Calculated properties

r²SCAN+D4 gives a 2D form of As in P-3m1, #164 (4 ML) a cleavage energy of 0.27 J/m2. rVV10 gives a 2D form of ZrTi3Se8 in R-3m, #166 (2 ML) a cleavage energy of 0.39 J/m2. rev-vdW-DF2 predicts that a 2D form of Po3Bi2 in R-3m, #166 (3 ML) has a cleavage energy of 0.42 J/m2. rVV10 gives a 2D form of ScTeI in Pmmn, #59 (layer count 1) a cleavage energy of 0.32 J/m2. LDA predicts that a 2D form of KPb2C2O6F in P6_3/mmc, #194 (layer count 1) has a cleavage energy of 0.54 J/m2. HSE06+D3 predicts that a sheet of Mo2Se3Te in P2/m (1 layer) has a cleavage energy of 0.35 J/m2. rev-vdW-DF2 gives a 2D form of InVCGe in R3m, #160 (2 ML) a cleavage energy of 0.51 J/m2. HSE06+D3 predicts that a sheet of InSbSe in Pm (4 layers) has a cleavage energy of 0.23 J/m2. r²SCAN+rVV10 predicts that a sheet of Ge2STe in Pmc21 (2 layers) has a cleavage energy of 0.48 J/m2. r²SCAN+D3(BJ) predicts that a sheet of HfTe2 in R-3m (1 layer) has a cleavage energy of 0.31 J/m2. r²SCAN+D3(BJ) predicts that a sheet of UO2F2 in R-3m (2 layers) has a cleavage energy of 0.21 J/m2. PET-OMAD-S+D3(BJ) (machine-learned potential) predicts that a sheet of GaS2 in P-1 (2 layers) has a cleavage energy of 0.50 J/m2. r²SCAN+D3(BJ) predicts that a 2D form of VSnSSe3 in Pm, #6 (2 ML) (remark: doubtful: the cells may differ in a second way, such as a distortion that only some of them made, so their differences needn't come from the stated change) has a cleavage energy of 0.36 J/m2. r²SCAN+rVV10 predicts that a 2D form of Ge2Bi2Se5 in P-3m1, #164 (layer count 1) has a cleavage energy of 0.29 J/m2. LDA predicts that a 2D form of HfS2 in R-3m, #166 (layer count 1) has a cleavage energy of 0.15 J/m2. r²SCAN+D3(BJ) predicts that a 2D form of ZrTi2SnSe8 in C2/m, #12 (layer count 1) has a cleavage energy of 0.36 J/m2.